1. orthorhombic CoNiAgIr [Pmm2], uniaxially strained by -0.5% along [010]: vdW-DF-cx density of states within about 0.2 eV of the Fermi level 1.430 states/eV per atom, mean Fermi velocity 1.966 10⁵ m/s, spin polarisation near the Fermi level -42.12 %, largest spin moment on one atom 1.618 μB